Computed values

Task: estimate the r²SCAN result for Ca3Ni6PdB2 in R-3m.
Answer: EPC constant λ 0.12, share of the total EPC constant due to the three lowest-frequency phonon branches 15 %, critical temperature for superconductivity 0.00 K, Tc (anisotropic) 0.00 K, phonon-enhanced Sommerfeld coefficient 6.6 mJ/(K² mol of formula units) and total DOS at the Fermi level (both spins) 0.21 per eV per atom

Q: What does r2SCAN with HSE06 band edges give for F replacing O in stannic selenite in No. 14 (Wyckoff position 4e at (0.28, 0.16, 0.2))?
A: The ZPL of the conduction-band-to-defect transition (initial charge state +1) is 2.49 eV, the relaxation energy for electron capture in charge state +1 is 1.71 eV, the average vibrational quantum for electron capture by a centre of charge +1 is 48 meV, the lower-bound estimate of the Huang–Rhys parameter S for electron trapping in charge state +1 is 35.5 and the classical ΔEb for nonradiative electron capture at charge +1 is 0.09 eV.

Task: estimate the r2SCAN+rVV10 result for antifluorite dirubidium sulfide in No. 225.
Answer: vibrational free energy at 50 K 17 meV per atom, vibrational free energy at 100 K 9 meV per atom, vibrational free energy at 200 K -22 meV per atom, vibrational free energy at 298 K -65 meV per atom, vibrational free energy at 600 K -240 meV per atom and vibrational free energy at 1000 K -533 meV per atom

Q: What does r²SCAN give for V₅RuSi₂ in No. 115?
A: The superconducting Tc for a Coulomb pseudopotential of 0.10 is 1.7 K and the superconducting Tc for a Coulomb pseudopotential of 0.16 is 0.26 K.

Q: What does r2SCAN+rVV10 give for the (100) CaSbS₂Br surface in No. 12?
A: The surface energy per unit area is 0.36 J/m².

Q: What does mTASK give for PbAg₂GeO₄ in No. 23?
A: The calculated energy band gap is 1.43 eV.

Q: What does r²SCAN give for BaSrGa in No. 12?
A: The average volume of barium atoms by Bader partitioning is 39.0 Å³, the average volume of strontium atoms by Bader partitioning is 31.1 Å³ and the average volume of gallium atoms by Bader partitioning is 51.2 Å³.

Q: What does r²SCAN give for AuZn2 in Cmcm?
A: The DOS at the Fermi level (SOC included) is 0.24 per eV per atom.

Q: What does r²SCAN give for ZnIn₇ in No. 225?
A: The mean atomic volume is 25.0 Å3/atom.

Task: estimate the HSEsol result for ThMn₂Si₂ in No. 139 (parallel spins).
Answer: magnetic moment 1.37 μ_B/atom

Task: estimate the r²SCAN result for Sr₃Rh₂O₇ in No. 68.
Answer: calculated VBM-to-CBM gap of the insulating spin channel 0.99 eV

Task: estimate the GGA-PBEsol result for PbNiC₂O₆ in No. 166 (pressure: 2.5 GPa).
Answer: directionally averaged hole effective mass (harmonic mean) 3.014 m_e and largest local magnetic moment (spin contribution) 1.595 μ_B

Q: What does HSE give for GdSbSiO₆ in No. 149?
A: The calculated minimum direct band gap is 6.02 eV and the calculated band gap including spin-orbit coupling is 5.74 eV.

Task: estimate the r²SCAN result for PrMgSn in No. 62.
Answer: density of states at the Fermi energy 0.45 per eV per atom

Q: What does r2SCAN+U give for MgCdNp₂O₈ in No. 65?
A: The E_form is -2.69 eV/atom.

Q: What does r²SCAN give for Cr₃Se₃S in No. 8?
A: The d(log moment)/d(log volume) is 0.35 and the bulk modulus B is 71.6 GPa.